Am1 Be2 F8 K2 in R-3m
functional: r²SCAN shifted to the HSE06 gap
static index of refraction (electronic only): 1.50
optical permittivity ε_opt: 2.26
real part of the complex refractive index at 589 nm: 1.53
long-wavelength birefringence: 0.003
birefringence value (Δn) at λ = 589 nm: 0.010
photon energy at which the direct absorption coefficient reaches 1 μm⁻¹: 3.90 eV

Ag5AuIn2 in Pbam
functional: DFT (r2SCAN)
partial DOS of Ag 4d states at E_F per eV and Ag atom: 0.045
partial DOS of Au 5d states at E_F per eV and Au atom: 0.073
partial DOS of In 5s states at E_F per eV and In atom: 0.11
partial DOS of In 5p states at E_F per eV and In atom: 0.51

Ba4 Cl2 Pd1 Pt1 in P2/m
functional: r²SCAN+rVV10
N(E_F): 0.62 per eV per atom

Mo1 O8 V2 in Cmm2, ε_[100] = -1.5%, uniaxial
functional: DD-r²SCANH
computed energy gap: 2.37 eV

C28H22Cl4N2Pt in P-1
functional: r²SCAN+rVV10
distance to the convex hull: 234 meV per atom
cohesive energy of the solid: 5.09 eV atom⁻¹
theoretical density: 1.79 g/cc
energy of formation including the spin-orbit interaction: -0.033 eV atom⁻¹

La1 Pd2 Zn1 in Pnma
functional: DFT (r2SCAN)
N(E_F): 0.52 per eV per atom

Hf1 La2 O7 Zr1 in Imma, neutral v_{La} defect (site 2 of 2), 44-atom supercell
functional: DFT (PBEsol)
remark: doubtful: the moment doesn't fit the electron count, so bands are partly filled on this k-mesh
computed maximum gap around the Fermi energy: 4.145 eV
computed electronic gap between occupied and empty levels: 0.000 eV

Hf1 Nb2 Ti4 in R-3m
functional: DFT (r2SCAN)
partial DOS of Hf 5d states at E_F per eV and Hf atom: 0.93
partial DOS of Ti 3d states at E_F per eV and Ti atom: 1.01
partial DOS of Nb 4d states at E_F per eV and Nb atom: 0.87

ordered Mg0.8Zn0.2Se0.2Te0.8 in Cm, under biaxial strain of +2.25% in the (001) plane
functional: SevenNet-l3i5+D3(BJ) (machine-learned potential)
volume per atom: 31.1 Å³/atom

ordered Ba0.25Sr0.75S0.25Se0.75 in Pmmm
functional: DFT (PBEsol)
direction-averaged hole mass m_h (harmonic mean): 0.439 m0
Hill shear modulus: 28.11 GPa
Hill Young's modulus E_H: 69.94 GPa
ω_max(Γ) of the simulation cell: 193.4 cm⁻¹
Ba4SSe3–Sr4SSe3 mixing energy (Pmmm endmembers as reference): 14.75 meV per atom
Poisson's ratio (Voigt–Reuss–Hill average): 0.244

Bi1 Ga1 Se1 in P3m1
functional: r²SCAN+rVV10
Ga 4p orbital occupancy per atom: 1.8
Se 4p orbital occupancy per atom: 4.4
band center ε_4p − E_F of occupied Se states: -3.62 eV

chalcopyrite In0.5Al0.5As in I-42d
functional: GW (G₀W₀@r²SCAN)
computed energy gap: 1.82 eV